Task: estimate the PBEsol + spin-orbit coupling result for Y3Au2 (P4/mbm).
Answer: superconducting gap parameter Δ 0.040 meV, London length λ_L 150 nm, coherence length 610 nm, γ (with electron-phonon mass enhancement) 14 mJ/(K² mol of formula units), density of states at the Fermi level for both spins 0.83 per eV per atom and Drude plasma frequency 1.6 eV

Q: What does r2SCAN meta-GGA give for Heusler Ni2TiGa?
A: The superconducting gap parameter Δ is 0.76 meV, the relative spread of the superconducting gap is 55 %, the London length λ_L is 66 nm, the coherence length is 46 nm, the γ (with electron-phonon mass enhancement) is 14 mJ/(K² mol of formula units) and the density of states at the Fermi level for both spins is 0.84 per eV per atom.

Task: estimate the r2SCAN meta-GGA result for La5Ru3Ga2 (I2_13, No. 199).
Answer: superconducting gap parameter Δ 0.56 meV, relative spread of the superconducting gap 21 %, London length λ_L 130 nm, coherence length 50 nm, γ (with electron-phonon mass enhancement) 29 mJ/(K² mol of formula units) and density of states at the Fermi level for both spins 0.70 per eV per atom

Task: estimate the r2SCAN meta-GGA result for Zr2N (P4_2/mnm, No. 136).
Answer: superconducting gap parameter Δ 0.079 meV, London length λ_L 59 nm, coherence length 900 nm, γ (with electron-phonon mass enhancement) 4.3 mJ/(K² mol of formula units), density of states at the Fermi level for both spins 0.43 per eV per atom and Drude plasma frequency 4.0 eV